When indium on the cadmium site in NaCl-type CdS is calculated with r2SCAN with HSE06 band edges (remark: Its formation energy is below zero at every Fermi level, so either the crystal takes up this defect in bulk, or a competing phase that would limit it isn't listed), the transition level above valence band (+1/0) is 1.23 eV and the transition level below conduction band (+1/0) is 0.00 eV. As measured, CdS (P63mc) has a defect level below the conduction band of 0.03 eV (for In, donor, Cd site) and a defect level below the conduction band of 0.03 eV (for In, donor, on Cd site).